Computed values

Q: What does LDA give for Sn2PbSi in P-6m2?
A: The unit-cell volume (8 atoms) is 240.9 Å³.

Task: estimate the r2SCAN result for Mg5Ag3 in I4/mcm.
Answer: unit-cell volume 618.9 Å³ and number of atoms in the cell 32

Task: estimate the PW91 result for rock-salt TiN in Fm-3m.
Answer: unit-cell volume 76.74 Å³ and number of formula units Z 4

Q: What does r2SCAN give for CGeSi6 in R3m?
A: The unit-cell volume (hexagonal axes) is 423.5 Å³ and the number of formula units Z is 3.

Q: What does r2SCAN give for Zn2Sc3In5Sn2O18 in P3?
A: The unit-cell volume is 359.7 Å³, the number of formula units Z is 1 and the volume per atom is 11.99 Å³.

Task: estimate the r2SCAN result for Pr2Pt2In in P4/mbm.
Answer: unit-cell volume (Z = 2) 242.4 Å³

Q: What does PBEsol give for arsenopyrite-type rhodium diphosphide in P21/c?
A: The unit-cell volume (12 atoms) is 177.6 Å³.

Task: estimate the r2SCAN result for TaNbIn in I4mm.
Answer: unit-cell volume 115.4 Å³ and number of atoms in the cell 6